We ran DFT (r2SCAN) on antiperovskite Fe3SnN (Pm-3m) and found that its nitrogen 2p occupation number per atom is 4.3 and its barycentre of the filled part of the N 2p band referenced to the Fermi energy is -6.43 eV. We ran r2SCAN+rVV10 on FrCuCl6 (P-1) and found that its copper 3d occupation number per atom is 9.2, its band center ε_3d − E_VBM of occupied Cu states is -3.06 eV, its chlorine 3p occupation number per atom is 5.3 and its band center ε_3p − E_VBM of occupied Cl states is -2.02 eV. When Rb2SiSe2S (C2/m) is calculated with r2SCAN+rVV10, the rubidium 4p occupation number per atom is 6.0, the band center ε_4p − E_VBM of occupied Rb states is -10.21 eV, the silicon 3p occupation number per atom is 2.2, the selenium 4p occupation number per atom is 4.9, the band center ε_4p − E_VBM of occupied Se states is -1.14 eV and the sulfur 3p occupation number per atom is 4.7. When triclinic Sr₂NiIrO₆ (P1, #1) is calculated with r2SCAN+U, the nickel 3d occupation number per atom is 8.1, the band center ε_3d − E_VBM of occupied Ni states is -3.17 eV, the iridium 5d occupation number per atom is 6.0, the band center ε_5d − E_VBM of occupied Ir states is -5.08 eV, the oxygen 2p occupation number per atom is 5.1 and the band center ε_2p − E_VBM of occupied O states is -2.83 eV. When ZrNi9Al2 (P4/mmm) is calculated with DFT (r2SCAN), the zirconium 4d occupation number per atom is 3.3, the barycentre of the filled part of the Zr 4d band referenced to the Fermi energy is -3.13 eV, the nickel 3d occupation number per atom is 8.9, the barycentre of the filled part of the Ni 3d band referenced to the Fermi energy is -2.01 eV, the aluminum 3p occupation number per atom is 2.4 and the barycentre of the filled part of the Al 3p band referenced to the Fermi energy is -4.29 eV. We ran DFT (r2SCAN) on Ba3AlHO4 (Pnma) and found that its hydrogen 1s occupation number per atom is 1.6 and its band center ε_1s − E_VBM of occupied H states is -0.63 eV. When monoclinic La₈Ru₂Zn (C2/m, #12) is calculated with DFT (r2SCAN), the lanthanum 5d occupation number per atom is 2.2, the barycentre of the filled part of the La 5d band referenced to the Fermi energy is -1.33 eV, the lanthanum 4f occupation number per atom is 0.1, the barycentre of the filled part of the La 4f band referenced to the Fermi energy is -1.57 eV, the ruthenium 4d occupation number per atom is 7.3 and the barycentre of the filled part of the Ru 4d band referenced to the Fermi energy is -2.49 eV. We ran DFT (r2SCAN) on tetragonal Zr₄GeAs (P4/mcc, #124) and found that its zirconium 4d occupation number per atom is 3.1, its barycentre of the filled part of the Zr 4d band referenced to the Fermi energy is -1.75 eV, its germanium 4s occupation number per atom is 1.3, its barycentre of the filled part of the Ge 4s band referenced to the Fermi energy is -9.14 eV, its germanium 4p occupation number per atom is 3.0 and its barycentre of the filled part of the Ge 4p band referenced to the Fermi energy is -3.13 eV. We ran DFT (r2SCAN) on Sr4Ga3Sn (Pmm2) and found that its tin 5p occupation number per atom is 3.6 and its barycentre of the filled part of the Sn 5p band referenced to the Fermi energy is -1.68 eV. When triclinic TiNb₄V (P-1, #2) is calculated with DFT (r2SCAN), the titanium 3d occupation number per atom is 2.8, the barycentre of the filled part of the Ti 3d band referenced to the Fermi energy is -1.27 eV, the niobium 4d occupation number per atom is 4.3, the barycentre of the filled part of the Nb 4d band referenced to the Fermi energy is -1.75 eV, the vanadium 3d occupation number per atom is 3.8 and the barycentre of the filled part of the V 3d band referenced to the Fermi energy is -1.46 eV. We ran DFT (r2SCAN) on Sc4CuC2S (P-6m2) and found that its scandium 3d occupation number per atom is 1.7, its barycentre of the filled part of the Sc 3d band referenced to the Fermi energy is -2.75 eV, its copper 3d occupation number per atom is 9.8, its barycentre of the filled part of the Cu 3d band referenced to the Fermi energy is -3.25 eV, its carbon 2p occupation number per atom is 3.5 and its barycentre of the filled part of the C 2p band referenced to the Fermi energy is -2.16 eV. When Mg3Au13 (P4mm) is calculated with DFT (r2SCAN), the gold 5d occupation number per atom is 9.8 and the barycentre of the filled part of the Au 5d band referenced to the Fermi energy is -4.62 eV. When triclinic C₁₃H₁₄N₂O₆S (P-1, #2) is calculated with r2SCAN+rVV10, the nitrogen 2p occupation number per atom is 3.9, the band center ε_2p − E_VBM of occupied N states is -7.84 eV, the sulfur 3p occupation number per atom is 1.5 and the band center ε_3p − E_VBM of occupied S states is -7.03 eV. When trigonal CaLaPt₂As₂ (P-3m1, #164) is calculated with DFT (r2SCAN), the arsenic 4s occupation number per atom is 1.6, the barycentre of the filled part of the As 4s band referenced to the Fermi energy is -11.37 eV, the arsenic 4p occupation number per atom is 3.9 and the barycentre of the filled part of the As 4p band referenced to the Fermi energy is -3.30 eV. When monoclinic KFeMo₂O₈ (C2/c, #15) is calculated with r2SCAN+U, the potassium 3p occupation number per atom is 6.0, the band center ε_3p − E_VBM of occupied K states is -10.74 eV, the iron 3d occupation number per atom is 5.5, the band center ε_3d − E_VBM of occupied Fe states is -5.40 eV, the molybdenum 4d occupation number per atom is 3.4 and the band center ε_4d − E_VBM of occupied Mo states is -3.46 eV. We ran r2SCAN+rVV10 on orthorhombic ScTeI (Pmmn, #59) and found that its scandium 3d occupation number per atom is 1.7, its tellurium 5s occupation number per atom is 1.8, its band center ε_5s − E_VBM of occupied Te states is -10.73 eV, its tellurium 5p occupation number per atom is 4.6, its band center ε_5p − E_VBM of occupied Te states is -2.28 eV and its iodine 5p occupation number per atom is 5.3.